First-principles data

When Mn3C [Cmcm, #63] is calculated with r²SCAN, the colour parameter L* is 77, the CIELAB a* (+ red, − green) is 0.00, the colour coordinate b* is -1 and the C* (CIELAB color) is 1.

We ran r2SCAN+rVV10 on PtPdBaSb2 [I4/mmm, #139] and found that its colour parameter L* is 73, its CIELAB a* (+ red, − green) is -2, its colour coordinate b* is 4 and its C* (CIELAB color) is 4.

When TiMo15 [Cmmm] is calculated with r²SCAN, the colour parameter L* is 82, the CIELAB a* (+ red, − green) is 0.00, the colour coordinate b* is 1 and the C* (CIELAB color) is 1.

When SnGaCa4 [C2/c, #15] is calculated with r²SCAN, the colour parameter L* is 77, the CIELAB a* (+ red, − green) is -4, the colour coordinate b* is 4 and the C* (CIELAB color) is 5.

We ran r²SCAN on Mg2La6CO [Fm-3m, #225] and found that its colour parameter L* is 80, its CIELAB a* (+ red, − green) is -2, its colour coordinate b* is 7 and its C* (CIELAB color) is 7.

When Nb5Ge [Cmmm, #65] is calculated with r²SCAN, the colour parameter L* is 81, the CIELAB a* (+ red, − green) is 3, the colour coordinate b* is 5 and the C* (CIELAB color) is 6.

We ran r²SCAN on In2MgBa2 [C2/m, #12] and found that its colour parameter L* is 76, its CIELAB a* (+ red, − green) is -1, its colour coordinate b* is 1 and its C* (CIELAB color) is 2.

We ran r²SCAN on AlHf5 [Cmmm, #65] and found that its colour parameter L* is 79, its CIELAB a* (+ red, − green) is 4, its colour coordinate b* is 4 and its C* (CIELAB color) is 5.

We ran r²SCAN on SnInRh [F-43m, #216] and found that its colour parameter L* is 71, its CIELAB a* (+ red, − green) is 2, its colour coordinate b* is -6 and its C* (CIELAB color) is 6.

We ran r²SCAN on SnHf3CN [P-3m1, #164] and found that its colour parameter L* is 80, its CIELAB a* (+ red, − green) is 0.00, its colour coordinate b* is 5 and its C* (CIELAB color) is 5.

When SnAuPdNi [F-43m, #216] is calculated with r²SCAN, the colour parameter L* is 76, the CIELAB a* (+ red, − green) is -1, the colour coordinate b* is 1 and the C* (CIELAB color) is 2.

We ran r²SCAN on Al3AgTa2 [P63/mmc, #194] and found that its colour parameter L* is 78, its CIELAB a* (+ red, − green) is -4, its colour coordinate b* is 4 and its C* (CIELAB color) is 6.

When ZnPtRhTi [I-4m2, #119] is calculated with r²SCAN, the colour parameter L* is 78, the CIELAB a* (+ red, − green) is 0.00, the colour coordinate b* is 2 and the C* (CIELAB color) is 2.

When SrN2 [I4/mmm, #139] is calculated with r²SCAN, the colour parameter L* is 76, the CIELAB a* (+ red, − green) is 10, the colour coordinate b* is -4 and the C* (CIELAB color) is 11.

We ran r²SCAN on VWFe2 [P4/mmm] and found that its colour parameter L* is 76, its CIELAB a* (+ red, − green) is 5, its colour coordinate b* is 1 and its C* (CIELAB color) is 5.

When PdSr3P4 [Immm, #71] is calculated with r²SCAN, the colour parameter L* is 62, the CIELAB a* (+ red, − green) is 1, the colour coordinate b* is 3 and the C* (CIELAB color) is 3.

When Al5Ca3 [Cmcm, #63] is calculated with r²SCAN, the colour parameter L* is 81, the CIELAB a* (+ red, − green) is 0.00, the colour coordinate b* is -1 and the C* (CIELAB color) is 1.

When PtCo3 [Cmmm, #65] is calculated with r²SCAN, the colour parameter L* is 83, the CIELAB a* (+ red, − green) is 1, the colour coordinate b* is -1 and the C* (CIELAB color) is 1.

We ran r²SCAN on Rh5Fe4Mg [P4/mmm, #123] and found that its colour parameter L* is 81, its CIELAB a* (+ red, − green) is 0.00, its colour coordinate b* is -1 and its C* (CIELAB color) is 1.

When Zn3IrY4 [P4/mmm, #123] is calculated with r²SCAN, the colour parameter L* is 73, the CIELAB a* (+ red, − green) is 6, the colour coordinate b* is 0.00 and the C* (CIELAB color) is 6.

We ran r²SCAN on Sr2ZnSn3 [Pmm2] and found that its colour parameter L* is 74, its CIELAB a* (+ red, − green) is -5, its colour coordinate b* is 0.00 and its C* (CIELAB color) is 5.

When Zn7Au4Y3 [C2/m, #12] is calculated with r²SCAN, the colour parameter L* is 82, the CIELAB a* (+ red, − green) is 4, the colour coordinate b* is 5 and the C* (CIELAB color) is 6.

When YSc2As3 [P-3m1] is calculated with r²SCAN, the colour parameter L* is 70, the CIELAB a* (+ red, − green) is 0.00, the colour coordinate b* is 1 and the C* (CIELAB color) is 1.

When Ti2NbSi6 [C222] is calculated with r²SCAN, the colour parameter L* is 75, the CIELAB a* (+ red, − green) is -2, the colour coordinate b* is 1 and the C* (CIELAB color) is 2.